DFT (r2SCAN) predicts that LuRh4Yb (F-43m) has a Rh–Rh nearest-neighbor distance of 2.63 Å, a Lu–Rh nearest-neighbor distance of 3.08 Å and an Yb–Rh nearest-neighbor distance of 3.08 Å.